First-principles data

## L12 Mg3In (Pm-3m)
PET-MAD-S 1.6 (machine-learned potential) results
cell volume V (Z = 1): 88.70 Å³

## iridium boride IrB (P6_3/mmc)
WC results
cell volume V (Z = 2): 41.45 Å³

## calcium cadmium zinc oxide Ca2Cd3ZnO6 (C2)
MACE-MPA-0 (machine-learned potential) results
cell volume V: 483.2 Å³
number of formula units Z: 2
volume per atom: 20.14 Å³

## Hg2BeSeTe2 (P3m1)
PET-MAD-S 1.6 (machine-learned potential) results
cell volume V: 175.7 Å³
number of formula units Z: 1

## aluminum gallium nitride Al2GaN3 (P3m1)
SevenNet-l3i5 (machine-learned potential) results
cell volume V: 131.9 Å³
number of atoms in the cell: 12
volume per atom: 10.99 Å³

## Sn6C5Ge (P31m)
MACE-MPA-0 (machine-learned potential) results
cell volume V (Z = 1): 217.2 Å³

## HfN (P63/mmc)
SevenNet-0 (machine-learned potential) results
cell volume V (Z = 2): 48.09 Å³

## HfPtSSe3 (P3m1)
r2SCAN+D3(BJ) results
cell volume V (Z = 1): 137.3 Å³

## BaHfSi2O7 (C2)
r2SCAN results
cell volume V (22 atoms): 293.7 Å³

## tungsten molybdenum carbide W2MoC3 (Cm)
PBEsol results
cell volume V (12 atoms): 122.9 Å³

## Ag2AlGaS3Te (P1)
r2SCAN0 results
cell volume V: 186.8 Å³
number of formula units Z: 1

## palladium boride PdB (I4/mmm)
rev-vdW-DF2 results
cell volume V (8 atoms): 108.8 Å³